Computed values

Al5Rh4Co (P4/m, tetragonal); PBEsol; volume of the unit cell (Z = 1): 127.8 Å³
NiFeGe (P-62m, hexagonal); r2SCAN+rVV10; volume of the unit cell: 111.8 Å³; number of atoms in the cell: 9
InSb (indium antimonide) (Pa-3, cubic); r2SCAN; volume of the unit cell: 512.9 Å³; number of atoms in the cell: 16; volume per atom: 32.06 Å³
RuAl3Sc4 (Im-3m, cubic); PBE; volume of the unit cell (Z = 2): 297.7 Å³
La2NOCl (P3m1, trigonal); PBEsol; volume of the unit cell (5 atoms): 101.5 Å³; volume per atom: 20.29 Å³
PrAlO3 (praseodymium aluminate) (R-3c, rhombohedral); PBEsol+U (remark: doubtful: the run may have ended in a false, metastable or unconverged electronic or spin state); volume of the unit cell (hexagonal axes, 30 atoms): 319.4 Å³
CeO2 (ceria) (P4_2/mnm, tetragonal); PBEsol; volume of the unit cell: 93.75 Å³; number of formula units Z: 2; volume per atom: 15.63 Å³
orthorhombic palladium diselenide; SCAN; volume of the unit cell (Z = 4): 274.6 Å³; volume per atom: 22.88 Å³
PbHg4Se2Te3 (I-4m2); PET-MAD-S 1.6 (machine-learned potential); volume of the unit cell (Z = 2): 705.8 Å³
BaTiO3 (Amm2); PBE; volume of the unit cell (Z = 2): 136.9 Å³; volume per atom: 13.69 Å³
InLi3P2 (I-42d, tetragonal); HSE06; volume of the unit cell (24 atoms): 429.4 Å³
HgCPN (P2_1/m, monoclinic); LDA; volume of the unit cell (8 atoms): 144.6 Å³
Cu2ZrSiGe (Cmcm, orthorhombic); TM; volume of the unit cell (Z = 4): 291.2 Å³
WC (tungsten carbide) (Fm-3m, cubic); PBEsol; volume of the unit cell: 82.04 Å³; number of formula units Z: 4
BiAgSr (P-6m2, hexagonal); WC; volume of the unit cell (Z = 1): 90.39 Å³
BaCaCdAsBi (Cmc21); r2SCAN; volume of the unit cell (Z = 4): 636.1 Å³
LuSi (I41/amd); PBE; volume of the unit cell (Z = 8): 320.6 Å³; volume per atom: 20.04 Å³
Zr2BiNaO6 (Imm2, orthorhombic); r2SCAN; volume of the unit cell: 269.0 Å³; number of formula units Z: 2
La6AsP3Se2 (C2/m, monoclinic); r2SCAN+rVV10; volume of the unit cell: 673.4 Å³; number of formula units Z: 2; volume per atom: 28.06 Å³
CsErZnTe3 (Cmcm); BLYP; volume of the unit cell: 969.6 Å³; number of formula units Z: 4
Pd2RuMg8 (Immm, orthorhombic); r2SCAN; volume of the unit cell: 398.2 Å³; number of formula units Z: 2; volume per atom: 18.10 Å³
SrLi4Se2Br2 (P4/mmm, tetragonal); PET-OMAD-S (machine-learned potential); volume of the unit cell (Z = 1): 224.6 Å³
Pd12PtSb3 (P4/mmm); r2SCAN; volume of the unit cell (Z = 1): 255.0 Å³
MgSr2P2 (Pnma, orthorhombic); r2SCAN; volume of the unit cell (Z = 4): 545.6 Å³; volume per atom: 27.28 Å³
Ga2InSb3 (Cm, monoclinic); PBE; volume of the unit cell: 384.8 Å³; number of formula units Z: 2
InCdPSe (R3m, rhombohedral); r2SCAN; volume of the unit cell (hexagonal axes): 326.1 Å³; number of formula units Z: 3; volume per atom: 27.17 Å³
NbRu2Zn (Fm-3m); LDA; volume of the unit cell (Z = 4): 223.3 Å³; volume per atom: 13.96 Å³
Al5Co2 (P6_3/mmc, hexagonal); vdW-DF3-opt2; volume of the unit cell: 381.6 Å³; number of atoms in the cell: 28; volume per atom: 13.63 Å³
NiPd3Fe2 (C2/m, monoclinic); PBEsol; volume of the unit cell: 156.5 Å³; number of formula units Z: 2
LaAlO3 (lanthanum aluminate) (P2_1/m, monoclinic); HSE06; volume of the unit cell (Z = 2): 140.2 Å³
Y2CaO4 (Pnma, orthorhombic); r2SCAN; volume of the unit cell: 386.1 Å³; number of formula units Z: 4
Ti4AgZn (P4/mmm); PET-OMat-S (machine-learned potential); volume of the unit cell (6 atoms): 101.0 Å³